Task: estimate the r2SCAN result for Y2MgCu2 in P4/mbm.
Answer: thermal expansion at 300 K (a) 7.6 ppm/K, thermal expansion at 300 K (b) 7.6 ppm/K and thermal expansion at 300 K (c) 26.0 ppm/K

Task: estimate the r2SCAN result for chalcopyrite BeSnAs2.
Answer: thermal expansion at 300 K (a) 6.0 ppm/K, thermal expansion at 300 K (b) 6.0 ppm/K and thermal expansion at 300 K (c) 7.4 ppm/K

Task: estimate the r2SCAN+rVV10 result for W2SeS3 in P-6m2.
Answer: thermal expansion at 300 K (a) 5.8 ppm/K, thermal expansion at 300 K (b) 5.8 ppm/K and thermal expansion at 300 K (c) 9.5 ppm/K

Q: What does r2SCAN give for MoN (molybdenum mononitride) in P6_3/mmc?
A: The thermal expansion at 300 K (a) is 8.8 ppm/K, the thermal expansion at 300 K (b) is 8.8 ppm/K and the thermal expansion at 300 K (c) is 4.1 ppm/K.